r2SCAN meta-GGA gives ordered Nb3In0.75Al0.25 (space group Pmmm) a Bader partial charge averaged over Nb sites of 0.21 e, a Bader partial charge averaged over In sites of -0.81 e and a Bader partial charge averaged over Al sites of -0.05 e.

r2SCAN+rVV10 gives Ga2SeS2 (space group I41md) (at 300 K) an a-axis lattice thermal conductivity of a single 100 nm grain of 2.3 W/(m·K), a lattice thermal conductivity along the b axis within a single 100 nm grain of 2.3 W/(m·K) and a lattice thermal conductivity along the c axis within a single 100 nm grain of 1.7 W/(m·K).